## ordered CaPd2Ge1.5Si0.5 (P-4m2, #115)
r²SCAN results
volume-normalized absorption cross section of a small nanosphere in water (400–700 nm): 36 μm²/μm³
volume-normalized absorption cross section of a small nanosphere in water (700–1350 nm): 3.7 μm²/μm³

## AuCuIn2Bi4 (P3m1, #156), -1% biaxial strain in the (0001) plane
r²SCAN results
DOS near EF (about ±0.2 eV): 0.450 states/eV per atom
energy relative to the unstrained structure: 1.167 meV/atom
mean in-plane normal stress in the tension-positive convention: -0.650 GPa

## AcBiOS2 (P4/nmm)
r²SCAN results
convex hull distance ΔE_hull: 0.0 meV/atom
crystal binding energy relative to isolated atoms: 4.84 eV/atom
density: 7.08 g/cm³
ΔEf with SOC: -1.870 eV/atom

## Ge11C (P3m1, #156)
r²SCAN results
remark: without LO-TO splitting
top zone-centre optical mode: 616 cm⁻¹

## B3 BeTe
HSE06 results
maximum directional lattice thermal conductivity κ_lat at T = 300 K (BTE with HSE06 force constants): 87.15 W/m·K

## Y8Ge5Sb (I-4)
r²SCAN results
magnetic moment: 0.05 μB/atom

## La2MgMoO6 (P-1, #2)
r²SCAN+U results
bulk-to-shear modulus ratio: 2.33
longitudinal speed of sound: 6.09 km s⁻¹
speed of sound (transverse waves): 3.18 km s⁻¹
Debye sound velocity vD: 3.56 km s⁻¹
T_Debye: 455 K
κph,min: 1.3 W/m·K

## Bi2CuNbO6 (P21/c)
r²SCAN shifted to the HSE06 gap with spin–orbit coupling results
theoretical absorption onset relative to the band gap: 0.14 eV
optical absorption edge at 10 μm⁻¹ (direct transitions only): 2.79 eV
coefficient of direct absorption for 589 nm light: 0.00 per μm
ideal solar cell efficiency for a 0.5 μm thick absorber with direct absorption only: 14.3 %

## Ag2Zn3 (R-3m, #166)
r²SCAN results
reflectivity at 450 nm: 78 %
reflectivity at 550 nm: 75 %
reflectivity at 633 nm: 79 %
reflectivity at 650 nm: 81 %

## ordered Hf0.5Ti0.5AsTe (Imm2, #44)
r²SCAN results
imaginary part of the interband dielectric function at 3 eV: 16
imaginary part of the interband dielectric function at 5 eV: 11

## Ca3Ir(CN)3 (P63/m, #176)
r²SCAN results
conduction-band effective mass parallel to the ab plane: 0.56 m_e
electron effective mass along c: 1.7 m_e

## Mg2Zn5Ga4 (Immm, #71)
r²SCAN results
dNN(Zn–Zn): 2.41 Å
first-neighbor distance r(Zn–Ga): 2.54 Å
first-neighbor distance r(Mg–Zn): 2.88 Å

## corundum-type Mg4Ta2O9 (P-3c1, #165), +1.5% biaxial strain in the (0001) plane, other dimensions held
r²SCAN results
theoretical band-gap energy: 4.65 eV

## Rb4AuI2Cl (P2/m)
MACE-MPA-0+D3(BJ) (machine-learned potential) results
cell volume per atom: 42.3 Å³/atom

## NaNbS6 (Cc)
r²SCAN results
convex hull distance ΔE_hull: 0.0 meV/atom
crystal binding energy relative to isolated atoms: 3.93 eV/atom
density: 2.95 g/cm³

## CrCu3TeSe3 (R3m, #160)
r²SCAN results
DOS near EF (about ±0.4 eV): 0.413 states/eV per atom
electron spin polarization in an energy window around EF: 48.26 %
maximum zone-centre phonon frequency ω_max of the modelled cell: 317.7 cm⁻¹
maximum site-projected spin moment: 1.992 Bohr magnetons
alloy formation enthalpy from the P-43m parent compounds CrCu3Se4 and CrCu3Te4: 0.902 meV/atom

## HfVTe4 (P2/m)
r²SCAN with spin–orbit coupling results
magnetic polarization J (spin only): 0.09 T

## Li3TbBi2 (P-3m1)
HSE06 results
electrical conductivity per relaxation time σ/τ of the undoped material at 300 K: 1.3 ×10¹⁸ per Ω m s
electrical conductivity per relaxation time σ/τ of the undoped material at 600 K: 4.3 ×10¹⁸ per Ω m s
electrical conductivity per relaxation time σ/τ of the undoped material at 900 K: 8.2 ×10¹⁸ per Ω m s

## Y2BeO4 (Pnma, #62), interstitial potassium (K_{i})
r²SCAN, against HSE06's band edges results
donor transition level below the conduction band minimum: 1.13 eV
ionisation energy of the defect's deepest level with respect to the closer band edge: 1.13 eV

## ZrRhAs (F-43m, #216)
r²SCAN results
cell volume per atom: 18.7 Å³/atom

## Tl2BaRuF8 (P2/m)
r²SCAN results
EFG Vzz (Tl): 15.1 ×10²¹ V/m²
EFG asymmetry parameter η at the Tl site: 0.02
EFG Vzz (Ba): 10.2 ×10²¹ V/m²
EFG asymmetry parameter η at the Ba site: 0.83
modulus of the barium nuclear quadrupole coupling e²Qq/h: 58.2 MHz
highest NQR transition frequency for Ba: 32.3 MHz

## CaBi2O4 (C2/m, #12)
r²SCAN+rVV10 results
remark: without LO-TO splitting
top zone-centre optical mode: 514 cm⁻¹

## Tl2TcI4Br2 (C2/m, #12)
HSE06 results
theoretical minimum vertical gap between the valence and conduction bands: 1.68 eV

## Hf2Fe3Ru (P63/mmc, #194)
r²SCAN results
average interband ε₂ between 800 and 2500 nm: 44

## Sc4Ru3Ag (R-3m, #166)
r²SCAN results
average interband ε₂ between 800 and 2500 nm: 36

## Dy3CoGaSe7 (P63, #173)
r²SCAN results
specific heat cv at 298 K: 0.246 J/(g K)

## ordered CuIn0.5Al0.5S2 (I-4, #82), (101) slab, terminated by Cu over S and Cu, from the bulk band edges
HSE06 results
surface electron affinity χ: 3.99 eV

## Sn3O2F2 (Cmc21), light: sun, lifetime: 1, gap: HSE06, bands: semilocal
a photovoltaic cell's simulation (drift-diffusion, with HSE06's gap and AMSET on r²SCAN's bands) results
remark: without piezoelectric scattering
solar cell efficiency: 10.0 %
Isc per watt of incident sunlight: 229 mA/W
fill factor (FF) under sunlight: 67 %

## Zn2GeSiP4 (I-4), Al on Zn's site, site 2a at 0 0 0, in the growth that favours it most
r²SCAN with HSE06 band edges results
formation energy for EF in the middle of the band gap: 0.17 eV

## K3SbSe3 (P213, #198), (100) slab, terminated by Se over 2 K
r²SCAN+rVV10 results
direction-averaged surface stress (tensile positive): 0.3 N/m

## NbWS3Se (P3m1, #156)
GFN1-xTB (tight binding) results
remark: doubtful: it relaxed to a cell whose proportions differ from the given one's by over 8%; without LO-TO splitting
top zone-centre optical mode: 412 cm⁻¹

## Bi2MnGeS6 (R3, #146)
HSE06 results
theoretical minimum vertical gap between the valence and conduction bands: 1.32 eV
theoretical fundamental gap including spin–orbit effects: 1.19 eV